DFT results

With DFT-PBEsol, we obtain for Ca2TiFeO6 [P4/mmm] a cell volume of 108.1 Å³, a number of atoms in the cell of 10 and a volume per atom of 10.81 Å³.
With DFT-PBEsol, we obtain for In3Te2S2 [P-1] a cell volume of 181.2 Å³, a number of formula units Z of 1 and a volume per atom of 25.89 Å³.
Calculations on LaYLu2O6 [R32] with DFT-PBE yield a cell volume (hexagonal axes, 30 atoms) of 432.7 Å³ and a volume per atom of 14.42 Å³.
With DFT-PBEsol, we obtain for Y4Ni8AlGaGe6 [I-42m] a cell volume of 619.4 Å³ and a number of formula units Z of 2.
With SevenNet-l3i5+D3(BJ) (machine-learned potential), we obtain for C20H10Cl8O4 [P-1] a cell volume of 537.0 Å³ and a number of atoms in the cell of 42.
With PET-OMAD-S (machine-learned potential), we obtain for CaZnSe2 [Cmmm] a cell volume of 471.8 Å³, a number of formula units Z of 4 and a volume per atom of 29.48 Å³.
With r²SCAN0, we obtain for Ba11Sr4CaO16 [I4/mmm] a cell volume of 1256 Å³ and a number of formula units Z of 2.
Calculations on HfIrCoIn [Imm2] with DFT-HSE06 yield a cell volume of 131.9 Å³ and a number of formula units Z of 2.
Calculations on Ba(O2)3 [C2/c] with DFT-r2SCAN yield a cell volume (28 atoms) of 500.6 Å³.
Calculations on tetrataenite (FeNi) with DFT-r2SCAN yield a cell volume of 22.38 Å³ and a number of formula units Z of 1.
Calculations on Ge (germanium) with DFT-PBEsol yield a cell volume (8 atoms) of 182.8 Å³.
Calculations on Heusler Pd2ZrIn with revPBE+D3 yield a cell volume of 276.2 Å³ and a number of formula units Z of 4.
Calculations on AgMgVSO3 [P1] with DFT-PBEsol yield a cell volume of 118.3 Å³ and a number of formula units Z of 1.
Calculations on Pb2HfO4 [Aea2] with r²SCAN+rVV10 yield a cell volume of 437.1 Å³ and a number of formula units Z of 4.
Calculations on Sc3CuGa2 [P-3m1] with DFT-r2SCAN yield a cell volume of 109.0 Å³ and a number of formula units Z of 1.
Calculations on CaGeN2 [Pna21] with DFT (LDA) yield a cell volume of 207.2 Å³ and a number of atoms in the cell of 16.
With r²SCAN+U, we obtain for CoFeP2O7 [P1] a cell volume of 121.0 Å³, a number of formula units Z of 1 and a volume per atom of 11.00 Å³.
With GFN1-xTB (tight binding), we obtain for Ge3Si2 [R3m] a cell volume (hexagonal axes) of 699.2 Å³ and a number of atoms in the cell of 30.
With DFT-r2SCAN, we obtain for Ti3GeN2 [P6_3/mmc] a cell volume of 139.2 Å³ and a number of formula units Z of 2.
With DFT-r2SCAN, we obtain for CaB2C6 [Cmmm] a cell volume (18 atoms) of 207.0 Å³.
With r²SCAN+rVV10, we obtain for Cr2GeTe3 [P2_1/m] a cell volume (Z = 12) of 1790 Å³.
With DFT-PBEsol, we obtain for MgTiN2 [R-3m] a cell volume (hexagonal axes) of 116.0 Å³ and a number of formula units Z of 3.
With r²SCAN+U, we obtain for CaCuO2 [Cmmm] a cell volume (Z = 4) of 188.0 Å³ and a volume per atom of 11.75 Å³.
Calculations on GeSb2Te4 (GST-124) [R3m] with rVV10 yield a cell volume (hexagonal axes, Z = 3) of 688.4 Å³.